DFT results

Pd₈P₂Te [C2/m, No. 12]; r2SCAN; mean Bader effective charge Q_B of Pd: -0.05 e; mean Bader effective charge Q_B of P: 0.07 e; mean Bader effective charge Q_B of Te: 0.22 e
a-Ge–As–Te (36 at.% Ge, 13 at.% As and 51 at.% Te); r2SCAN (remark: a learned potential made the glass); static k value: 23.359
Fe₂WP₁₂ [Pbcn, No. 60]; r2SCAN; D(E_F) with spin-orbit interaction: 0.04 per eV per atom; cohesive energy with SOC: 4.16 eV per atom
Sc₂Tl₃SbS₆ [C2/m, No. 12]; r2SCAN; elastic constant C44: 28.7 GPa; elastic constant C55: 28.8 GPa; elastic constant C66: 35.5 GPa; elastic constant C15: -11.9 GPa; elastic constant C25: 12.1 GPa; elastic constant C35: 0.1 GPa
TiP3TeO12 [R3c]; r2SCAN; electric field gradient V_zz at Ti: 0.29 ×10²¹ V/m²; η_Q(Ti): 0.00; magnitude of C_Q(Ti): 1.73 MHz; position of the highest-frequency peak in the titanium NQR spectrum: 0.370 MHz; electric field gradient V_zz at P: -2.28 ×10²¹ V/m²; η_Q(P): 0.80
Rh₂CaGe₂ [I4/mmm, No. 139]; r2SCAN; Drude plasma frequency in the a direction: 3.8 eV; ħω_p,c: 5.2 eV
(001) CuCa₂O₃ surface [Immm, No. 71], terminated by O over Ca, from the bulk band edges; r2SCAN; surface ionization potential: 3.3 eV
GaScBa₂S₅ [Cmc2₁, No. 36]; r2SCAN+rVV10; elastic constant C44: 19.7 GPa; elastic constant C55: 41.0 GPa; elastic constant C66: 33.0 GPa